Simulation summary

crystal	symmetry	method	result
Ge9Te4S16	I-4	r2SCAN meta-GGA	unit cell volume (Z = 2) 1542 Å³
VGa2Al8	C2/m	r2SCAN meta-GGA	unit cell volume 346.1 Å³; number of formula units Z 2
ThSe2	Pnma	r2SCAN meta-GGA	unit cell volume 309.6 Å³; number of atoms in the cell 12
NpLiO4	P21/c	r2SCAN meta-GGA	unit cell volume (Z = 2) 156.7 Å³
Ga3Ru4As3	C222	r2SCAN+rVV10	unit cell volume (40 atoms) 608.0 Å³
Al4Ga2N3As3	Cm	HISS	unit cell volume 379.0 Å³; number of formula units Z 2; volume per atom 15.79 Å³
InNiZnSc	F-43m	DFT (PBEsol)	unit cell volume 254.0 Å³; number of formula units Z 4
Re2Nb	I4/mmm	optB88-vdW	unit cell volume (Z = 2) 96.48 Å³